Computed values

When a pair made of oxygen incorporated on the nitrogen sublattice and a missing nitrogen atom in cubic boron nitride is calculated with HSE06 (remark: O_N–v_N can rearrange into a lower defect), the charge-state transition level (+2/0) referenced to the VBM is 3.04 eV and the charge-state transition level (+2/0) under the CBM is 2.76 eV.
When a gallium antisite on the sulfur site in tetragonal silver gallium sulfide is calculated with r²SCAN with HSE06 band edges (remark: further charges may be stable), the charge-state transition level (+3/+1) referenced to the VBM is 0.21 eV, the charge-state transition level (+3/+1) under the CBM is 2.04 eV, the charge-state transition level (+1/0) referenced to the VBM is 1.24 eV, the charge-state transition level (+1/0) under the CBM is 1.01 eV, the charge-state transition level (0/-1) referenced to the VBM is 1.75 eV and the charge-state transition level (0/-1) under the CBM is 0.50 eV.